First-principles data

compound & symmetry & system & theory & remark & computed bandgap energy [eV] & experiment \\
\hline
LiYbTe2 & R-3m & - & HSE06 & 4f levels left out & 1.65 & - \\
Au$_{4}$Bi$_{2}$GeS & I-42m & at the lattice parameters of In$_{4}$GeBi$_{2}$S & HISS & - & 0.00 & - \\
ordered In$_{0.2}$Ga$_{0.8}$Sb & R3m & pressure: 4.5 GPa & HSE06 & - & 0.85 & - \\
AsMg$_{3}$Pd$_{4}$ & R-3m & - & r²SCAN & - & 0.00 & - \\
(010)-oriented As$_{4}$B$_{2}$In$_{3}$P surface & Imm2 & 7.6 Å slab & r²SCAN & - & 0.00 & - \\
Sb$_{2}$ScZr$_{3}$ & P-4m2 & - & HSE06 & - & 0.00 & - \\
Br$_{2}$CsGeI & P4/mmm & - & HSE06 & - & 0.68 & - \\
NpRhS$_{3}$Tl & P2$_{1}$/m & - & HSE06 & - & 0.00 & - \\
(11-20)-oriented ordered Mg$_{0.25}$Cd$_{0.5}$Zn$_{0.25}$Se surface & P3m1 & 6.3 Å slab & HSE06 & - & 2.95 & - \\
Fe3RuCu2Al6 & I4mm & - & r²SCAN & - & 0.00 & - \\
Ga$_{2}$Se$_{2}$Te & Cc & - & HSE06 & - & 2.12 & - \\
Si$_{2}$V & Fm-3m & - & PBEsol+DMFT & - & 0.00 & Si2V (P6222): band gap 0 eV (a metal, no gap) \\
NaKS & P4/nmm & - & B3PW91 & - & 3.17 & - \\
RuTeZr & P4/nmm & - & HSE06 & - & 0.00 & - \\
Be$_{2}$Cd$_{3}$Se$_{4}$Te & R3m & uniaxially strained by +2% along [0001] & LDA & - & 0.00 & - \\
Ag$_{7}$SrZn$_{5}$ & Imm2 & - & r²SCAN & - & 0.00 & - \\
CdInSbTe & Pmn21 & - & HSE06+D3 & - & 1.04 & - \\
As$_{2}$ITe & R-3m & - & HSE06 & - & 0.20 & - \\
SiAsH & R3m & on the lattice of SiPH & r2SCANh & - & 2.37 & - \\
rutile GeO$_{2}$ & - & - & TPSSh & - & 3.03 & band gap 4.68 eV (rutile) \\
(100)-oriented Cu$_{3}$Ni surface & I4/mmm & 8.9 Å slab & r²SCAN & - & 0.00 & bulk Cu0.75Ni0.25 (alloy, Fm-3m): band gap 0 eV (metallic, no gap) \\
(001)-oriented AlAu$_{2}$ surface & Pnma & 4.4 Å slab & LDA & - & 0.00 & bulk AlAu2 (phase not stated): band gap 0 eV (metallic, no gap) \\
Ga$_{9}$In$_{2}$Sr$_{3}$ & Immm & - & r²SCAN & - & 0.00 & - \\
As$_{4}$GeZn$_{4}$ & P1 & - & HSE06 & - & 0.32 & - \\